Simulation summary

| Compound | Space group | System | Theory | Remark | Result |
|---|---|---|---|---|---|
| rhombohedral Pd3Sn2Se2 | R-3m, rhombohedral | - | r2SCAN | - | ρλ along the worst axis 30.3 ×10⁻¹⁶ Ω m² |
| triclinic YbMoO4Cl | P-1, triclinic | temp. 300 K | r2SCAN | - | frequency ω at which the normalized cumulative κL reaches 50% 41 cm^-1; frequency ω at which the normalized cumulative κL reaches 90% 170 cm^-1 |
| monoclinic Ga2AlAsS3 | Cm, monoclinic | - | PBEsol | - | formation enthalpy -0.67 eV/atom |
| monoclinic LaPu2O6 | Cm, monoclinic | - | r2SCAN+U | - | energy above the ground-state hull 35 meV per atom; crystallographic density Dx 9.79 g/cm³ |
| La3RhSn2 | Pnma | - | r2SCAN | - | La 5d projected DOS at the Fermi level (states/eV per La atom) 0.14; La 4f projected DOS at the Fermi level (states/eV per La atom) 0.020; Rh 4d projected DOS at the Fermi level (states/eV per Rh atom) 0.079; Sn 5s projected DOS at the Fermi level (states/eV per Sn atom) 0.003; Sn 5p projected DOS at the Fermi level (states/eV per Sn atom) 0.10 |
| cubic Co3Si7 | Im-3m, cubic | (411)-oriented surface, ISPIN = 1 | r2SCAN | - | E_surf 1.58 J m-2 |
| eta-Mo3Fe3N | Fd-3m | dilute P solute | r2SCAN | it replaces Fe; with a chemical potential of 0.0 eV for the replaced atom | heat of solution with respect to the pure elemental solute -1.67 eV |
| triclinic Ba2Cu7(AsO4)6 | P-1, triclinic | temp. 300 K | r2SCAN | - | κL,a 2.2 W m-1 K-1; lattice thermal conductivity along the b axis 1.6 W m-1 K-1; LTC along the c-axis 1.9 W m-1 K-1 |
| tetragonal V7Fe | I4/mmm, tetragonal | - | r2SCAN | - | elastic constant C11 204 GPa; elastic constant C12 157 GPa; elastic constant C13 105 GPa; elastic constant C33 269 GPa; elastic constant C44 28.6 GPa; elastic constant C66 93.6 GPa |
| tetragonal copper aluminum disulfide (CuAlS2) | P-4m2, tetragonal | (112)-oriented surface, outermost layer CuAlS2, subsurface CuAlS2, from the bulk band edges | HSE06 | - | surface EA 3.42 eV |
| orthorhombic zinc germanate (Zn2GeO4) | Imma, orthorhombic | at the lattice parameters of Zn2ZrO4 | PBEsol | - | softest optical mode frequency at q = 0 (negative if unstable) 69.98 cm^-1 |
| Ba2PaZrO6 | P4/mmm | - | r2SCAN | - | electronic density of states at the Fermi level N(EF) 0.43 per eV per atom |
| AlGaTe2 | P4/mmm | - | HSE06 | - | calculated bandgap energy 0.00 eV |
| trigonal ordered Hf1.5Zr0.5SnC | P3m1, trigonal | - | SCAN | doubtful: it includes the strain energy of another functional's geometry | formation enthalpy -0.87 eV/atom |
| orthorhombic TiNiGe | Pnma, orthorhombic | - | r2SCAN + SOC | The undoped crystal's own electrons and holes change the coefficient by 10 μV/K or more up to 10²¹ per cm³ at 300 K, up to 10²¹ at 600 K and up to 10²¹ at 900 K, and the second set's often at heavier doping and lower temperature too. Those values, of which some even have their sign reversed, hang on the overlap, and on giving electrons and holes the same relaxation time. HSE06 gives these bands no gap | 300 K intrinsic carrier concentration 1.9e+20 cm^-3; 600 K intrinsic carrier concentration 4.1e+20 cm^-3; 900 K intrinsic carrier concentration 8.5e+20 cm^-3 |
| La2MgAu4Ga3 | P-4m2 | - | r2SCAN | - | shear elastic modulus 27.8 GPa; modulus of elasticity 75.8 GPa; Poisson coefficient 0.36; crystallographic density Dx 10.1 g/cm³; bulk modulus −V(∂P/∂V) 91.3 GPa; universal anisotropy 0.58 |
| inverse Heusler Mn2CoSi | - | - | r2SCAN | doubtful | DOS within ~0.4 eV of EF 0.466 states/eV per atom; spin polarization near the Fermi level 96.66 %; maximum site-projected spin moment 3.023 Bohr magnetons |
| trigonal MgGa2Te4 | P-3m1, trigonal | - | HSE06+D3 | - | formation enthalpy -0.54 eV/atom |
| monoclinic K4Fe3F12 | C2/m, monoclinic | - | r2SCAN+U | has imaginary modes; without LO-TO splitting | ω_max(Γ) 579 cm^-1 |
| tetragonal ordered Cs0.5Na0.5HI2 | I422, tetragonal | - | TPSSh | - | volume 39.1 Å³/atom |
| Na2GeMoN4 | I-4 | +0.8% uniaxial strain along [001] | r2SCAN | - | softest optical mode frequency at q = 0 (negative if unstable) 130.6 cm^-1; mean high-frequency relative permittivity 5.206; polarization-averaged long-wavelength refractive index 2.282; optical anisotropy Δn (ne − no) 0.037 |
| tetragonal GaCrSnO6 | P42nm, tetragonal | temp. 600 K | r2SCAN+U | - | frequency ω at which the normalized cumulative κL of 100 nm grains reaches 50% 103 cm^-1; frequency ω at which the normalized cumulative κL of 100 nm grains reaches 90% 285 cm^-1 |
| ZrPd6Ag | P4/mmm | - | r2SCAN | - | shear elastic modulus 54.4 GPa; modulus of elasticity 148 GPa; Poisson coefficient 0.36; crystallographic density Dx 11 g/cm³; bulk modulus −V(∂P/∂V) 170 GPa; universal anisotropy 1.8 |
| orthorhombic Pd3Au4Zn2 | Immm, orthorhombic | - | r2SCAN | - | ρλ along the worst axis 13.3 ×10⁻¹⁶ Ω m² |